First-principles data

r2SCAN+rVV10 gives BiRhCl6 (space group C2, No. 5) an electron band mass of 1.90 m0.

r2SCAN+U gives Sr4Fe3O10 (space group P-1, No. 2) an electron band mass of 1.30 m0.

r2SCAN meta-GGA gives SiC2N4 (space group Pn-3m, No. 224) (+2% (001) biaxial strain) (remark: doubtful) an electron band mass of 0.79 m0.

r2SCAN meta-GGA predicts that gamma-triphosphorus pentanitride has an electron band mass of 1.00 m0.

DFT (PBEsol) gives CsKNa2TeSe (space group Pm, No. 6) an electron band mass of 0.23 m0.

r2SCAN meta-GGA predicts that CaSeO3 (calcium selenite) (space group P2_1/c, No. 14) (-1.5% (010) biaxial strain) has an electron band mass of 1.38 m0.

r2SCAN meta-GGA predicts that Cs2SrMgF6 (space group P4/mmm, No. 123) has an electron band mass of 0.46 m0.

r2SCAN+rVV10 gives Rb2WS4 (rubidium tetrathiotungstate) (space group Pnma, No. 62) an electron band mass of 1.20 m0.

DFT (PBEsol) gives TiSi4C5 (space group P3m1, No. 156) an electron band mass of 1.17 m0.

r2SCAN+U gives CaMoF6 (space group R-3) an electron band mass of 19.00 m0.

vdW-DF2 predicts that Cs2GeCl5Br (space group I4mm, No. 107) has an electron band mass of 0.51 m0.

r2SCAN meta-GGA predicts that Sc2SiO4(CO3) (space group P-1) has an electron band mass of 4.60 m0.

r2SCAN+rVV10 predicts that Mg2SBr2 (space group R-3m, No. 166) has an electron band mass of 0.54 m0.

r2SCAN meta-GGA gives CaIrSiO6 (space group P-31c, No. 163) an electron band mass of 2.90 m0.

mBJ predicts that Cd4GeSiO8 (space group P2/m, No. 10) has an electron band mass of 0.29 m0.

DFT (PBEsol) gives Mg2Ag2Ga2Se3S3 (space group P1, No. 1) an electron band mass of 0.13 m0.

r2SCAN meta-GGA predicts that BaLaCuS3 (space group Pnma, No. 62) has an electron band mass of 0.67 m0.

r2SCAN meta-GGA gives Ca5PbS6 (space group C2/m) an electron band mass of 0.49 m0.

r2SCAN+rVV10 predicts that In2GaCl3 (space group P-1, No. 2) has an electron band mass of 0.43 m0.

r2SCAN meta-GGA gives Li2SnN2 (space group P-3m1) an electron band mass of 0.28 m0.

r2SCAN meta-GGA predicts that Sr2N2S (space group C2/c, No. 15) has an electron band mass of 1.30 m0.

DFT (PBEsol) gives Nb2FeNiSn2 (space group I-42d) an electron band mass of 0.82 m0.

r2SCAN meta-GGA gives Hf3Ni4Bi2Sb2 (space group I-42m, No. 121) an electron band mass of 0.72 m0.

r2SCAN+rVV10 gives Rb2NpPuS4 (space group P2/m) an electron band mass of 8.40 m0.